First-principles data

Ra2SeF2 (space group I4/mmm) by PET-MAD-S 1.6 (machine-learned potential) → unit cell volume 276.9 Å³, number of atoms in the cell 10
SnSi3C4 (space group P-43m) by PBEsol → unit cell volume 93.93 Å³, number of formula units Z 1, volume per atom 11.74 Å³
SrY3Te4 (strontium yttrium telluride) (space group R3m) by r2SCAN+rVV10 → volume of the unit cell (hexagonal axes) 740.2 Å³, number of atoms in the cell 24
magnesium thioaluminate (MgAl2S4) (space group I-4) by r2SCAN+rVV10 → volume of the conventional unit cell 305.1 Å³, number of formula units Z 2
β-WB (space group Cmcm) by mBEEF → unit cell volume (8 atoms) 81.00 Å³
CsLi2(NH2)3 (space group Cmcm) by r²SCAN → volume of the unit cell (48 atoms) 524.6 Å³
intermetallic Ta4Ni (space group I4/m) by vdW-DF2 → volume of the unit cell 176.8 Å³, number of formula units Z 2, volume per atom 17.68 Å³
Pb3SnSTe3 (space group R3m) by PET-OMAD-S (machine-learned potential) → unit-cell volume (hexagonal axes) 738.9 Å³, number of atoms in the cell 24
Cu2PbS3 (space group Cc) by PBEsol → unit cell volume 493.8 Å³, number of formula units Z 4, volume per atom 20.58 Å³
NbWS2Se2 (space group Pmm2) by GFN1-xTB (tight binding) → conventional cell volume (12 atoms) 207.4 Å³
HfZrN2 (hafnium zirconium nitride) (space group P-6m2) by LDA → volume of the unit cell 45.41 Å³, number of formula units Z 1, volume per atom 11.35 Å³
modified-fluorite ruthenium dioxide by MACE-MPA-0 (machine-learned potential) → volume of the conventional unit cell (12 atoms) 120.3 Å³, volume per atom 10.03 Å³
Hf18Si11N31 (space group P-62m) by r²SCAN → cell volume 711.6 Å³, number of atoms in the cell 60
ZnIn6GeN8 (space group P3m1) by GFN1-xTB (tight binding) → cell volume 262.1 Å³, number of formula units Z 1
intermetallic NiAuPb3 (space group P21/m) by r²SCAN → volume of the conventional unit cell 241.4 Å³, number of formula units Z 2
intermetallic Ni2AuSn4 (space group R-3m) by r²SCAN → cell volume V (hexagonal axes) 414.5 Å³, number of atoms in the cell 21
YGa3O6 (yttrium gallium oxide) (space group R3) by PBE → unit cell volume (hexagonal axes) 332.3 Å³, number of formula units Z 3
MgPbSnSe3 (magnesium lead tin selenide) (space group P3m1) by PBEsol → cell volume V (Z = 1) 151.0 Å³
Cd4Hg2Se2TeS3 (space group C2) by r²SCAN → cell volume 677.4 Å³, number of atoms in the cell 24
monoclinic rubidium tantalate by PBEsol → conventional cell volume 661.8 Å³, number of atoms in the cell 40
NH4LiCl2 (space group Pna21) by PBEsol → cell volume (32 atoms) 485.4 Å³, volume per atom 15.17 Å³
ordered GaP0.4Sb0.6 (space group Imm2) by PBEsol → unit cell volume (20 atoms) 496.2 Å³
intermetallic Fe3Co4Al (space group Im-3m) by PBE → cell volume V 185.1 Å³, number of formula units Z 2
Po3TeCl4 (space group Cm) by r2SCAN+D3(BJ)-ATM → volume of the conventional unit cell 499.8 Å³, number of atoms in the cell 16